{"compound": "BeMg₃SeTe₃", "space_group": "Amm2", "method": "GGA-PBEsol", "cell volume [Å³]": 457.2, "number of atoms in the cell": 16}